According to r²SCAN, CoP (Cmc21) has a unit-cell volume of 279.6 Å³ and a number of atoms in the cell of 24.
According to PBEsol, tetragonal YCo2Ge2 (yttrium cobalt germanide) (I4/mmm, #139) has a cell volume V of 152.5 Å³ and a number of atoms in the cell of 10.
According to HSE06, monoclinic intermetallic Pd2AuIn4 (C2/m, #12) has a unit cell volume (14 atoms) of 304.7 Å³.
At the r²SCAN level, monoclinic intermetallic Ag2PdSn (Pm, #6) shows a cell volume (Z = 2) of 141.7 Å³.
According to SevenNet-l3i5 (machine-learned potential), orthorhombic Ge1 Mg1 O5 Ti1 (Amm2, #38) has a volume of the unit cell of 365.0 Å³ and a number of formula units Z of 4.
At the vdW-DF-C09 level, tetragonal intermetallic Ir3Rh (P4/mmm, #123) shows a unit cell volume of 55.86 Å³, a number of formula units Z of 1 and a volume per atom of 13.96 Å³.
At the mBEEF level, Ti2InAl (I-4m2) shows a cell volume of 140.4 Å³ and a number of formula units Z of 2.
According to r²SCAN, orthorhombic intermetallic FeSn3 (Cmce, #64) has a unit cell volume of 730.9 Å³, a number of atoms in the cell of 32 and a volume per atom of 22.84 Å³.
At the r²SCAN+U level, rhombohedral CuCmO2 (R-3m, #166) shows a conventional cell volume (hexagonal axes) of 202.2 Å³ and a number of atoms in the cell of 12.
At the r²SCAN level, tetragonal calcium dicarbide shows a unit cell volume (6 atoms) of 96.07 Å³.
According to PBEsol, Ti3RuCoCu (I4/mmm) has a cell volume of 327.0 Å³ and a number of atoms in the cell of 24.
At the r²SCAN level, tetragonal RuVSi4 (ruthenium vanadium silicide) (P4/mmm, #123) shows a conventional cell volume of 87.36 Å³, a number of atoms in the cell of 6 and a volume per atom of 14.56 Å³.
According to SevenNet-l3i5 (machine-learned potential), rhombohedral Br1 Fe2 P1 (R3m, #160) has a unit cell volume (hexagonal axes) of 204.1 Å³ and a number of atoms in the cell of 12.
At the r²SCAN level, tetragonal GdNi4B4 (gadolinium nickel boride) (P42/n, #86) shows a volume of the conventional unit cell (Z = 2) of 188.1 Å³.
At the rVV10 level, monoclinic C16H8F2N2Te2 (P21/c, #14) shows a cell volume (60 atoms) of 727.6 Å³.
According to SevenNet-0 (machine-learned potential), rhombohedral Ni5 Pd1 Se2 Te6 (R3m, #160) has a cell volume (hexagonal axes, 42 atoms) of 903.7 Å³.
According to PET-OMAD-S (machine-learned potential), Mg3ZnSe4 (R-3m) has a unit-cell volume (hexagonal axes) of 474.1 Å³, a number of atoms in the cell of 24 and a volume per atom of 19.75 Å³.
At the LDA level, rhombohedral MgSc2ZrO6 (magnesium scandium zirconium oxide) (R3, #146) shows a cell volume V (hexagonal axes, 30 atoms) of 337.8 Å³.
At the HSE06 level, tetragonal BaCd2BeO4 (barium cadmium beryllium oxide) (I-42m, #121) shows a unit-cell volume of 219.7 Å³ and a number of atoms in the cell of 16.
According to PBEsol, tetragonal intermetallic YNi4Sn6 (I-42m, #121) has a unit-cell volume (22 atoms) of 417.9 Å³.
According to r²SCAN+rVV10, tetragonal RbAgC2 (rubidium silver carbide) (P42/mmc, #131) (remark: doubtful: it relaxed to a cell whose proportions differ from the given one's by over 8%) has a unit cell volume (Z = 2) of 205.4 Å³.
According to r²SCAN+D3(BJ), monoclinic In1 S4 Sb1 (P2/m, #10) has a unit cell volume (6 atoms) of 137.7 Å³ and a volume per atom of 22.94 Å³.
At the HSE06 level, hexagonal intermetallic Cs2NaBi (P63/mmc, #194) shows a cell volume (8 atoms) of 389.2 Å³.
According to PET-OMat-S (machine-learned potential), trigonal As3 B6 P1 Sb2 (P3m1, #156) has a cell volume V (12 atoms) of 181.0 Å³.